Computed values

r²SCAN predicts that HfTi2Mn (Immm) has an interband ε2 (3 eV) of 20 and an interband ε2 (5 eV) of 11.
r²SCAN+rVV10 predicts that amorphous Ti88Y12 oxide (remark: a learned potential made the glass; this method failed its lab check; its conductivities tend to be low) has a Allen-Feldman thermal conductivity (600 K) of 1.40 W/(m K).
r²SCAN predicts that ScZr$_{2}$Ru$_{2}$ (Cmcm) has an interband ε2 (0.5 eV) of 51, an interband ε2 (0.75 eV) of 34, an interband ε2 (1 eV) of 31, an interband ε2 (1.25 eV) of 33, an interband ε2 (1.5 eV) of 31 and an interband ε2 (2 eV) of 23.
r²SCAN gives Y$_{6}$As$_{3}$TeS$_{2}$ (C2/m) a mean Bader charge (Y) of 1.77 e, a mean Bader charge (As) of -1.97 e, a mean Bader charge (Te) of -1.46 e and a mean Bader charge (S) of -1.62 e.
r²SCAN predicts that Sc$_{2}$MoInC (P4/mmm) has an electrons per atom (filled shells, In 5p) of 2.6, a band centre from the Fermi level (filled shells, In 5p) of -2.02 eV, an electrons per atom (filled shells, C 2p) of 3.3 and a band centre from the Fermi level (filled shells, C 2p) of -3.35 eV.
r²SCAN predicts that La$_{2}$Y$_{2}$Co (C2/m) has an elastic constant (C44) of 21.3 GPa, an elastic constant (C55) of 9.0 GPa, an elastic constant (C66) of 9.6 GPa, an elastic constant (C15) of 1.4 GPa, an elastic constant (C25) of 8.7 GPa and an elastic constant (C35) of 0.3 GPa.
r²SCAN predicts that the neutral molybdenum vacancy (V$_{\mathrm{Mo}}$) in μ-Mo$_{6}$Fe$_{7}$ (6c site (0, 0, 0.45), under Mo-rich conditions) has a defect formation energy of 1.95 eV.
r²SCAN+U and HSE06 gives MnP$_{4}$O$_{11}$ (P2$_{1}$/c) an electronic permittivity of 2.37, an ionic permittivity of 2.73, a refractive index of 1.54, a birefringence of 0.029, a reflectance below the gap of 0.045 and an electronic polarisability of 16.4 Å³ per formula unit.
r²SCAN predicts that Ca$_{3}$Rh$_{4}$Si$_{4}$ (I$\bar{4}$3m) has a mean Bader basin volume (Ca) of 13.8 Å³, a mean Bader basin volume (Rh) of 23.0 Å³ and a mean Bader basin volume (Si) of 17.4 Å³.
r²SCAN+rVV10 gives Rb3AsBr6 (P21/c) a hole mass (at 7° from the normal to the ab plane) of 3.7 m_e, a hole mass (at 7° from a) of 4.4 m_e and a hole mass (along b) of 4.4 m_e.
r²SCAN predicts that Na$_{2}$InBS$_{4}$ (I$\bar{4}$) has an electron mass (in the ab plane) of 0.38 m_e and an electron mass (along c) of 0.37 m_e.
r²SCAN gives Pd6AuIn (P-6m2) a colour CIELAB (L*) of 81, a colour CIELAB (a*) of 1, a colour CIELAB (b*) of 6 and a colour CIELAB (C*) of 6.
r²SCAN gives Cu$_{2}$HgGeTe$_{2}$S$_{2}$ (C2) (remark: without scattering by electrons) a lattice thermal conductivity along a at 300 K by the Boltzmann equation in r2SCAN of 1.51 W/(m K), a lattice thermal conductivity along b at 300 K by the Boltzmann equation in r2SCAN of 1.50 W/(m K), a lattice thermal conductivity along c at 300 K by the Boltzmann equation in r2SCAN of 1.71 W/(m K), a mean lattice thermal conductivity with one isotope of each element at 300 K by the Boltzmann equation in r2SCAN of 1.53 W/(m K) and a lattice thermal conductivity in its best direction at 300 K by the Boltzmann equation in r2SCAN of 1.75 W/(m K).
r²SCAN+U predicts that CoCrF$_{6}$ (P$\bar{1}$) (at a temperature of 300 K) has a frequency below which heat is carried in 100 nm grains (50%) of 100 cm-1 and a frequency below which heat is carried in 100 nm grains (90%) of 299 cm-1.
r²SCAN gives D019 Mn$_{3}$Ga (P6$_{3}$/mmc) a mean on site force constant (Mn) of 100 N/m and a mean on site force constant (Ga) of 109 N/m.
HSE06 gives a (001)-oriented RhVO$_{4}$ surface (Cmcm) (outermost layer half a plane of Rh, subsurface O, from the bulk band edges) a surface ionization energy of 6.50 eV.
r²SCAN with the coupling to phonons predicts that Zn$_{2}$GaAl$_{2}$ (I4/mmm) (spin-orbit: if heavy) has a Sommerfeld coefficient γ in r2SCAN, with any correction for spin-orbit coupling of 5.89 mJ/(mol K²).
r²SCAN+rVV10 with HSE06 band edges gives Pm-3m PbTiO3(110) on I-42d CuInS2(110) a valence offset (film less substrate) of -1.54 eV and a conduction offset (film less substrate) of -0.02 eV.
PBEsol predicts that Fe3PdB2 (Fmm2) has an energy of formation of -0.20 eV per atom.
r²SCAN and r²SCAN+rVV10 predicts that Sr$_{3}$SnSe$_{4}$ (Pmm2) has a highest polar longitudinal frequency of 200 cm-1.
r²SCAN+rVV10 with HSE06 band edges gives the copper vacancy (V$_{\mathrm{Cu}}$) in Cu$_{2}$CdGeTe$_{2}$Se$_{2}$ (Fmm2) a transition level above valence band (0/-1) of 0.03 eV and a transition level below conduction band (0/-1) of 0.58 eV.
r²SCAN-L predicts that HfZrTa4Mo2C6 (Pm) (+1.5% biaxial strain in the (010) plane) has a density of states within about 0.4 eV of the Fermi level of 0.298 states/eV per atom.
r²SCAN+rVV10 gives amorphous Si$_{21.5}$B$_{16.9}$O$_{48}$N$_{13.6}$ (remark: a learned potential made the glass) a harmonic heat capacity (500 K) of 1.06 J/(g K) and a harmonic heat capacity (600 K) of 1.14 J/(g K).
r²SCAN+rVV10 predicts that Au3Sn2Bi2 (C2/m) has a volume of 25.5 Å³ per atom.
r²SCAN + spin-orbit coupling predicts that HgGa$_{4}$Sb$_{4}$Te (R3m) (remark: The undoped crystal's own electrons and holes change the coefficient by 10 μV/K or more up to 10¹⁸ per cm³ at 300 K, up to 10¹⁹ at 600 K and up to 10¹⁹ at 900 K, and the second set's often at heavier doping and lower temperature too. Those values, of which some even have their sign reversed, hang on the gap, and on giving electrons and holes the same relaxation time. r2SCAN can close a real gap. HSE06 gives these bands a gap of 0.34 eV) has a undoped Seebeck coefficient (600 K) of -104 μV/K and a undoped Seebeck coefficient (900 K) of -163 μV/K.
r²SCAN gives a (110)-oriented ordered Mg$_{0.25}$Zn$_{0.75}$O surface (Pmn2$_{1}$) (outermost layer ZnO, subsurface ZnO, ZnO and MgO) a surface energy of 1.19 J/m².
r²SCAN gives CaWB$_{4}$ (P6/mmm) a mean Bader basin volume (Ca) of 11.7 Å³, a mean Bader basin volume (W) of 12.1 Å³ and a mean Bader basin volume (B) of 9.0 Å³.
r²SCAN+D3(BJ)-ATM+SOC gives ordered Sn$_{0.25}$Ge$_{0.75}$S$_{2}$ (C2/m) an energy of formation of -0.39 eV per atom.
HSE06 + spin-orbit coupling gives hole carriers in SbAsTe$_{3}$ (C2/m) a highest power factor over relaxation time (300 K) of 14 ×10¹⁰ W/(m K² s), a highest power factor over relaxation time (600 K) of 33 ×10¹⁰ W/(m K² s) and a highest power factor over relaxation time (900 K) of 53 ×10¹⁰ W/(m K² s).
TM gives ZnAl$_{2}$SnN$_{4}$ (I$\bar{4}$) a mean electron mass of 0.21 electron masses.
r²SCAN+rVV10 predicts that BaAg$_{2}$SnSe$_{2}$S$_{2}$ (C2) has a theoretical least direct gap of 0.94 eV and a theoretical band gap with spin-orbit coupling of 0.58 eV.
r²SCAN+rVV10 predicts that an I$\bar{4}$2d ZnSnAs$_{2}$(110)/P$\bar{4}$m2 InGaP$_{2}$(100) [zincblende (110)] junction (remark: not checked against measurements) has a valence offset (film less substrate) of 0.42 eV and a conduction offset (film less substrate) of -0.68 eV.